We ran PBEsol on InAuAgSb in P3m1 and found that its ΔE_f is -0.09 eV/atom.